Calculations on tetragonal RuRhPt2Co2Al6 in I4mm, #107 with SevenNet-0 (machine-learned potential) yield a unit-cell volume of 318.8 Å³ and a number of formula units Z of 2.
With PET-MAD-S 1.6 (machine-learned potential), we obtain for triclinic TaNb3As3P in P1, #1 a unit cell volume of 136.9 Å³, a number of atoms in the cell of 8 and a volume per atom of 17.12 Å³.